Co3 Sn1 Y3 (Cmcm) by r2SCAN (remark: doubtful: two programs disagree under PBEsol) → magnetic moment per atom 0.34 Bohr magnetons per atom
Ba3 O12 Ta4 (Im3̄m) by r2SCAN → Ba 5p electron count per atom (filled states) 5.9, centroid of the occupied Ba 5p PDOS (E_F = 0) -13.77 eV, Ta 5d electron count per atom (filled states) 2.5, centroid of the occupied Ta 5d PDOS (E_F = 0) -6.14 eV, O 2p electron count per atom (filled states) 5.0, centroid of the occupied O 2p PDOS (E_F = 0) -5.80 eV